Computed values

Task: estimate the r2SCAN+rVV10 with HSE06 band edges result for a vacant silicon site in monoclinic silicon arsenide (site multiplicity 4, Wyckoff letter i, coordinates 0.37, 0, 0.59) (remark: further charges may be stable).
Answer: unpaired electron number in the q = 0 state 0.00, unpaired electron number in the q = -1 state 1 and unpaired electron number in the q = -2 state 0.00

Q: What does PBEsol give for In5Al2P4As3 (R3m)?
A: The lowest zone-centre optic mode frequency (negative when imaginary) is 28.69 cm^-1.

Task: estimate the r2SCAN+D3(BJ) result for HfSSe (P3m1).
Answer: lowest zone-centre optic mode frequency (negative when imaginary) 11.14 cm^-1

Task: estimate the HSE06 + SOC result for GaAs/In0.375Al0.0625Ga0.5625P on GaAs(110).
Answer: conduction-band edge of In0.375Al0.0625Ga0.5625P above that of GaAs 0.248 eV, valence-band edge of GaAs above that of In0.375Al0.0625Ga0.5625P 0.471 eV, calculated band gap Eg of GaAs 1.304 eV and calculated band gap Eg of In0.375Al0.0625Ga0.5625P 2.023 eV

Task: estimate the HSE06 result for C12H12N2O3S (P-1).
Answer: calculated Eg^dir 2.46 eV and calculated band gap including spin-orbit coupling 2.45 eV

Task: estimate the optB88-vdW result for Co4AlIn2Ge (Pmmm) (+1.5% (001) biaxial strain).
Answer: total magnetic moment per atom 0.24 μB per atom

Q: What does r2SCAN give for β-gallium(III) selenide?
A: The ε∞ is 6.94, the min ω_opt(Γ) is 55 cm^-1 and the maximum phonon frequency ω_max at Γ (with NAC) is 298 cm^-1.
As measured, Ga2Se3 (phase not stated) has an electronic permittivity of 8.9.

Q: What does r2SCAN give for Mg2NbRh3 (P-3m1)?
A: The interband imaginary permittivity ε″ at 3 eV is 22 and the interband imaginary permittivity ε″ at 5 eV is 9.2.

Q: What does r2SCAN give for hcp gold (+1% axial strain in the [11-20] direction) (remark: without LO-TO splitting)?
A: The highest optical phonon frequency at Γ is 134 cm^-1.

Task: estimate the r2SCAN result for LaMg2In (F-43m).
Answer: volume-normalised absorption cross-section of a small spherical particle in water over 400–700 nm 12 μm²/μm³ and volume-normalised absorption cross-section of a small spherical particle in water over 700–1350 nm 6.3 μm²/μm³

Q: What does r2SCAN give for Mg3RhZn8 (R3m)?
A: The volume-normalised absorption cross-section of a small spherical particle in water over 400–700 nm is 9.8 μm²/μm³ and the volume-normalised absorption cross-section of a small spherical particle in water over 700–1350 nm is 3.1 μm²/μm³.

Task: estimate the r2SCAN+SOC result for In2GaAlP4 (R3m).
Answer: heat of formation -0.47 eV per atom

Q: What does r2SCAN give for a neutral vacant iridium site in La3Ir (Pnma) (Ir-rich conditions)?
A: The formation energy E_f is 2.43 eV.

Task: estimate the r2SCAN+rVV10 result for BaAsSe3 (P21/c).
Answer: distance between the nearest arsenic and selenium atoms 2.30 Å and distance between the nearest barium and selenium atoms 3.34 Å

Task: estimate the PBEsol result for BaCaBi2O4I2 (Amm2).
Answer: εs 15.5

Task: estimate the r2SCAN + SOC result for electron carriers in Ag3CuS2 (I41/a).
Answer: max. power factor/τ (T = 300 K) 10 ×10¹⁰ W/(m K² s), max. power factor/τ (T = 600 K) 27 ×10¹⁰ W/(m K² s) and max. power factor/τ (T = 900 K) 46 ×10¹⁰ W/(m K² s)